DFT (r2SCAN) predicts that CuPtAsSe2 (Cmc21) has a volume of the conventional unit cell (Z = 4) of 389.4 Å³ and a volume per atom of 19.47 Å³. PET-OMAD-S (machine-learned potential) gives In3AlN4 (Pm) a conventional cell volume of 112.9 Å³, a number of atoms in the cell of 8 and a volume per atom of 14.12 Å³.